Q: What does r2SCAN, harmonic give for Ba2Pb (space group Pnma) (element: Ba)?
A: The ω_upper/ω_lower of the lowest phonon gap (r2SCAN, 1 if none) is 1, the r2SCAN zero-point vibrational energy is 11.6 meV atom⁻¹, the vibrational entropy S_vib at 298 K (r2SCAN) is 171.0 J/(mol K), the centroid of the Ba-projected phonon DOS calculated with r2SCAN is 65 cm^-1, the barium mean force constant ⟨F⟩ calculated with r2SCAN is 39 N/m and the one-dimensional root-mean-square displacement of barium at 0 K from r2SCAN is 0.0477 angstrom.